Computed values

compound  space group  system  theory  remark  net magnetic moment μ [Bohr magnetons per atom]
CsCl-type GdCu (110) surface  -  12.2 Å thick layer  HSE06  doubtful  3.81
CaZrS3  Pnma, orthorhombic  -  HSE06+D3  -  0.00
Mn2Co3Si  P-3m1  -  rMS-RPBEl  -  1.50
MoP3O9  Cc, monoclinic  -  r2SCAN+U  -  0.00
BaLa14Y  Amm2, orthorhombic  -  r2SCAN  -  0.00
CaMn2Al9  P6/mmm, hexagonal  -  r2SCAN  -  0.00
Ba2AgGa  R3m, rhombohedral  -  r2SCAN+rVV10  -  0.04
TaCrAlC  P-6m2, hexagonal  -  HSE06  -  0.54
SrBePH  P3m1, trigonal  -  HSE06  -  0.00
RaCuAmO2(BO3)  P4bm, tetragonal  -  r2SCAN+U  -  0.00
NiAs-type NiBi  P63/mmc  -  r2SCAN  -  0.00
Fe2Si  P-3m1, trigonal  -  r2SCAN  -  0.00